[r²SCAN linear response, Monte Carlo] Nd2Cu2O5 (Pbam, #55): Néel temperature by linear response = 253 K